Computed values

r²SCAN gives Nb5Ru6Ge (Immm, no. 71) a color coordinate L* of 81, a CIELAB a* (+ red, − green) of 1, a color parameter b* of -1 and a CIELAB chroma C* of 1.
r²SCAN gives the tetragonal perovskite TiSnO3 (210) surface (P4mm, no. 99) (terminated by a half layer of SnO, with TiO2 beneath) a specific surface energy of 0.65 J m⁻².
r²SCAN shifted to the HSE06 gap predicts that Ba2BiTaO6 (R-3, no. 148) has a long-wavelength refractive index of 2.20, a high-frequency dielectric constant of 4.82, an index of refraction at 589 nm of 2.27, a birefringence Δn at long wavelengths of 0.020, a refractive-index anisotropy at 589 nm of 0.017 and a ν_d of 22.
HISS gives Ba2AgAsO6 (I4/m, no. 87) a calculated energy band gap of 2.11 eV.
HSE06 gives Y4Pt4Ga (C2/m) a calculated energy band gap of 0.00 eV.
r²SCAN gives InTi3N5 (P4/nmm, no. 129) a ΔH_f of -1.25 eV/atom.
r²SCAN+U gives Cs2UBr6 (cesium hexabromouranate(IV)) (Fm-3m, no. 225) (remark: without LO-TO splitting) a highest phonon wavenumber at q = 0 (without LO–TO splitting) of 189 1/cm. Experimentally, it has a highest zone-centre phonon of 197 cm⁻¹ (A1g mode).
PBEsol predicts that SrLaVO4 (I4mm, no. 107) has an electronic density of states near the Fermi level (within about 0.4 eV) of 0.332 states/eV per atom, a degree of spin polarisation around E_F of 59.21 % and a largest on-site spin moment of 1.309 Bohr magnetons.
r²SCAN gives MnNpO4(OH)2 (P-1, no. 2) an effective density of states in the valence band at 300 K of 2.1e+19 cm^-3, a VB1–VB2 splitting in the spin channel of the VBM of 1.02 eV and a separation of the valence-band edges of the two spin channels of 1.36 eV.
r²SCAN gives AgAu4Sn (C2/m, no. 12) an incompressibility of 111 GPa.
r²SCAN predicts that Ca6Cr2N6H (R-3, no. 148) has an abs(C_Q) for Cr of 10.3 MHz, a highest zero-field quadrupole resonance frequency of the Cr nuclei of 5.17 MHz, an electric field gradient V_zz at N of 1.32 ×10²¹ V/m², an EFG asymmetry (N) of 0.30, an abs(C_Q) for N of 0.653 MHz and a highest zero-field quadrupole resonance frequency of the N nuclei of 0.540 MHz.
r²SCAN predicts that Br migration by the interstitial mechanism in GaP (zinc-blende, charge +1) (remark: not checked against measurements) has a migration energy E_m for 3D transport of 1.06 eV.
r²SCAN gives the LaPtSn3 (001) surface (Cmmm, no. 65) (terminated by a half layer of LaSn, with PtSn2 beneath) a half the trace of the surface stress tensor (tensile positive) of 1.1 N/m.
r²SCAN predicts that Ca3Ga8 (Immm, no. 71) has a cell volume per atom of 21.3 Å³/atom.
r²SCAN and r²SCAN+rVV10 gives Ag2HgSiTeS3 (Cm, no. 8) (remark: signs depend on the cell's orientation) a r42^ion of 9.68 pm/V, a r11^ion of -3.14 pm/V, a r13^ion of -3.47 pm/V, a r51^ion of -2.47 pm/V, a r53^ion of -1.06 pm/V and a r23^ion of 4.03 pm/V.
r²SCAN predicts that HfNbMn2 (I4/mmm, no. 139) has a Fermi-level density of states of 0.50 per eV per atom.
r²SCAN predicts that Na10Be4Si4O17 (P-43m) has a max. EO coefficient r_ij of 0.45 pm/V, a largest product of the cubed refractive index and the Pockels coefficient of 1.71 pm/V, a maximum electro-optic figure of merit n³r/ε (ε along the field) of 0.22 pm/V and an index of refraction (n) of 1.565.
r²SCAN+rVV10 gives the orthorhombic Nb2B3 (010)/SiO2 (110) (I-42d) interface a shortest distance across the interface of 1.99 Å.
r²SCAN predicts that the (0001) surface of LaScCu4 (P6/mmm) (remark: on the La side of (0001), next to La) has a CH4 dissociation barrier starting from the gas-phase molecule at the r2SCAN level of 0.95 eV, an adsorption energy ΔE_ads of CH4 dissociated into neighboring fragments, calculated with r2SCAN of -0.80 eV and an E_TS(CH4 dissociation, r²SCAN) of 0.95 eV.
r²SCAN and r²SCAN+rVV10 predicts that BaCaMgSbP (Cmc2_1, no. 36) (remark: signs depend on the cell's orientation) has an electro-optic coefficient r33 of 4.57 pm/V, an electro-optic coefficient r13 of -1.20 pm/V, an electro-optic coefficient r42 of -0.91 pm/V, an electro-optic coefficient r23 of 0.88 pm/V and an electro-optic coefficient r51 of -0.44 pm/V.
r²SCAN gives VZn2 (I4/mmm) an absorptive part of the interband relative permittivity at 0.5 eV of 22, an absorptive part of the interband relative permittivity at 0.75 eV of 34, an absorptive part of the interband relative permittivity at 1 eV of 30, an absorptive part of the interband relative permittivity at 1.25 eV of 17, an absorptive part of the interband relative permittivity at 1.5 eV of 22 and an absorptive part of the interband relative permittivity at 2 eV of 28.
HSE06 gives K incorporated on the Ba sublattice in BaMg5As4 (P-3m1, no. 164) a (0/−1) CTL above the VBM of 0.01 eV and a (0/−1) CTL below the CBM of 1.37 eV.
r²SCAN gives CaIn4Ga2 (Cmmm) a ρλ along the worst axis of 14.7 ×10⁻¹⁶ Ω m².
r²SCAN+rVV10 predicts that C16H15Cl2NO2S (P-1, no. 2) has an electric field gradient V_zz at N of -11.4 ×10²¹ V/m², an EFG asymmetry (N) of 0.11, an abs(C_Q) for N of 5.62 MHz, a highest zero-field quadrupole resonance frequency of the N nuclei of 4.36 MHz, an electric field gradient V_zz at S of 5.13 ×10²¹ V/m² and an EFG asymmetry (S) of 0.16.